Calculated properties

r²SCAN run on tetragonal Cu2Pd4ThO8 (#139) finished: D_calc = 6.84 g/cm³, decomposition energy (negative if stable) = 72 meV per atom, atomization energy per atom = 4.83 eV atom⁻¹